Compound	Space group	Case	lab value	Theory	Remark	Result
Nb5In	Cmmm	(010) surface	-	DFT (r2SCAN)	-	surface energy 1.85 J/m2
rhombohedral AlCu3Ni3Ru	R3m, no. 160	-	-	SOGGA	-	DOS within ~0.2 eV of E_F 0.956 states/eV per atom
orthorhombic Ga3Fe5Ge2	Cmcm, no. 63	-	-	DFT (r2SCAN)	-	mean Bader charge on iron atoms 0.08 e; mean Bader charge on gallium atoms 0.05 e; mean Bader charge on germanium atoms -0.28 e
monoclinic SnGe4O9	C2, no. 5	-	-	DFT (r2SCAN)	-	specific heat c_v at 298 K 0.457 J/(g K)
In0.0625Al0.9375N/Al0.5Ga0.5N on GaN(0001)	-	-	-	HSE06 + spin-orbit coupling	-	conduction band offset (Al0.5Ga0.5N relative to In0.0625Al0.9375N) -0.390 eV; theoretical band gap E_g of In0.0625Al0.9375N 4.718 eV; theoretical band gap E_g of Al0.5Ga0.5N 4.121 eV
tetragonal GaCuBr4	I-4, no. 82	Sn_{Ga} center, 20% Sn	-	r2SCANh	-	theoretical maximum bandgap in the neighbourhood of the Fermi energy 1.674 eV; theoretical energy separation between the highest filled and lowest empty states 0.875 eV; M_tot per cell 1 μB; largest atomic spin magnetic moment 0.186 μB
tetragonal Au5TiSc4	P4/mmm, no. 123	-	-	DFT (r2SCAN)	-	mean Bader charge on scandium atoms 1.66 e; mean Bader charge on titanium atoms 1.36 e; mean Bader charge on gold atoms -1.60 e
Cs3Zr7BCl20	R-3c	-	-	r2SCAN+rVV10	-	hull distance 1 meV atom⁻¹; cohesive energy 4.71 eV atom⁻¹; density ρ 3.64 g/cm3
tetragonal Zn3LiPd2Y6	I4mm, no. 107	on the lattice of Y6Pd2LiAg3	-	DFT (PBEsol)	-	lowest optical phonon frequency at Γ (imaginary shown as negative) 45.42 1/cm
amorphous Ta2O5	-	Re on Ta's site, mean over sites, Fermi level at the valence band's top, against hcp Re and bcc Ta	-	DFT (r2SCAN)	the same calculation in HSE06 failed its lab check; a learned potential made the glass	ΔE_f (charge state +2) 1.64 eV; ΔE_f (charge state +1) 3.49 eV; ΔE_f (charge state 0) 5.78 eV; ΔE_f (charge state -1) 8.73 eV; ΔE_f (charge state -2) 12.26 eV
orthorhombic RhSr2As	Amm2, no. 38	-	-	r2SCAN+rVV10	-	Im ε_inter at ħω = 0.5 eV 6.2; Im ε_inter at ħω = 0.75 eV 5.1; Im ε_inter at ħω = 1 eV 4.1; Im ε_inter at ħω = 1.25 eV 5.1; Im ε_inter at ħω = 1.5 eV 15; Im ε_inter at ħω = 2 eV 17
Ba3Ag4Bi4	Immm	-	-	r2SCAN+rVV10	-	N(E_F) 0.16 per eV per atom
Mg4IrNiIn2	P-6m2	on the lattice of Mg4IrPtIn2	-	DFT (PBEsol)	-	C33 116.0 GPa; C44 22.59 GPa; Poisson's ratio (Hill) 0.332; v_L (polycrystal) 4.163 km/s; aggregate shear-wave velocity V_S 2.088 km/s; Θ_D (elastic) 260.2 K
matlockite-type TbOCl	-	-	-	DFT (r2SCAN)	-	bulk modulus B_0 85 GPa
SrHfTaIr2	I-4m2	-	-	DFT (r2SCAN)	-	nearest-neighbour bond length d(Hf–Ir) 2.64 Å; nearest-neighbour bond length d(Ta–Ir) 2.64 Å; nearest-neighbour bond length d(Sr–Ir) 3.45 Å
orthorhombic InCo2Tb	Pmma, no. 51	-	-	DFT (r2SCAN)	-	N(E_F) 0.57 per eV per atom
Cs2PbBr4	I4/mmm	-	-	hybrid DFT (HSE06)	-	theoretical smallest valence-to-conduction band separation at the same k-point 2.75 eV
tetragonal Pt9IrRh2	P4/mmm, no. 123	-	-	DFT (r2SCAN)	-	cohesive energy with SOC 5.25 eV atom⁻¹
tetragonal MgP2	P43212, no. 96	at 600 K	-	DFT (r2SCAN)	-	κ_L 4.9 W/(m K); κ_L (isotopically pure) 5.0 W/(m K); lattice contribution to the thermal conductivity with 100 nm grains 3.0 W/(m K); phonon thermal diffusivity 2.9 mm²/s; heat capacity at constant volume (C_v) 1.72 MJ/(m³ K); anharmonic linewidth/frequency (heat-capacity-weighted, %) 2.3
Np2H4S	R-3m	-	-	DFT (r2SCAN)	-	splitting between the top valence band and the next same-spin band 0.04 eV
tetragonal FeSi2	P4/mmm, no. 123	Sb_{Si} center, 1 in 36	-	hybrid DFT (HSE06)	-	DOS within ~0.4 eV of E_F 0.285 states/eV per atom
trigonal ZnCaSrF6	P-31c, no. 163	-	-	DFT (r2SCAN)	-	low-frequency dielectric constant 8.4
pyrochlore La2Hf2O7	Fd-3m	-	highest zone-centre phonon = 755 cm⁻¹ (pyrochlore, powder, highest Raman-active mode, F2g, Raman spectroscopy)	r2SCANh	without LO-TO splitting	highest phonon wavenumber at q = 0 (without LO–TO splitting) 765 1/cm
trigonal Mg4Cu6BiSbO12	P-31m, no. 162	-	-	hybrid DFT (HSE06)	-	theoretical band gap with SOC 1.23 eV
triclinic TeSe	P1, no. 1	-	Se0.5Te0.5 (alloy, P3121): optical gap = 0.75 eV (approximate, nominal composition, optical absorption)	hybrid DFT (HSE06)	-	theoretical band gap 1.02 eV
monoclinic SnNi6Se2	Cm, no. 8	In_{Sn} center, 1 in 4	-	DFT (PBEsol)	-	substitution energy 0.38 eV
orthorhombic YSe2S	Cmcm, no. 63	-	-	HSE06+D3	-	average volume per atom 20.6 Å³ per atom
Tl3InF4	I4mm	-	-	r2SCAN+rVV10	doubtful: the cell and its end members may not have kept one structure	mixing energy relative to TlF and InF in the P4/nmm structure -6.128 meV atom⁻¹
trigonal HgYCsF6	P312, no. 149	-1% uniaxial strain along [0001]	-	DFT (PBEsol)	-	lowest optical phonon frequency at Γ (imaginary shown as negative) 50.28 1/cm; ε_∞ (isotropic average) 2.216; n_avg (long-wavelength limit, mean over directions) 1.489; optical birefringence (extraordinary minus ordinary) -0.086
monoclinic CaP4	P21/c, no. 14	(0 1 0) face, 12.9 Å film	-	BLYP	doubtful: it includes the strain energy of another functional's geometry	surface energy 0.61 J/m2
monoclinic TiBa2O4	-	O 1s, reference: IrO2, in space group 136	-	DFT (r2SCAN)	-	BE relative to the VBM 527.46 eV; binding energy shift ΔE_B -2.54 eV; initial-state contribution to the core-level shift -3.96 eV; screening contribution to the core-level shift 1.42 eV
Fm-3m Ag(111) on F-43m GaSb(111)B, fit 2	-	-	Ag on GaSb: Schottky barrier for electrons = 0.45 eV (300 K, n-type; average where reported values spread)	r2SCAN+rVV10 with HSE06 band edges	this method failed a lab check: a barrier's change between two metals on one substrate	electron injection barrier 0.422 eV; hole injection barrier 0.192 eV